Simulation summary

When MoCu (space group Pmma) is calculated with PET-OMAD-S (machine-learned potential), the volume is 13 Å³/atom.
When Fe₆CoSi (space group P4/mmm, No. 123) is calculated with r2SCAN meta-GGA, the volume is 11 Å³/atom.